Computed values

| formula | symmetry | functional | result |
|---|---|---|---|
| MnGeTe4 | P2/m | r²SCAN+rVV10 | stiffness matrix element C11 36.6 GPa; stiffness matrix element C12 26.8 GPa; stiffness matrix element C13 23.5 GPa; stiffness matrix element C22 61.5 GPa; stiffness matrix element C23 32.6 GPa; stiffness matrix element C33 71.8 GPa |
| La3Pt13B2 | P6/mmm | DFT-r2SCAN | Bader volume averaged over La sites 19.8 Å³; Bader volume averaged over Pt sites 18.6 Å³; Bader volume averaged over B sites 6.4 Å³ |
| Be24Hf23Zr2Te24 | Pmm2 | DFT-HSE06 | calculated electronic band gap 0.0 eV |
| CeMoBO6 | P21/c | r²SCAN+U | average QTAIM charge of Ce 2.30 e; average QTAIM charge of Mo 2.81 e; average QTAIM charge of B 2.43 e; average QTAIM charge of O -1.26 e |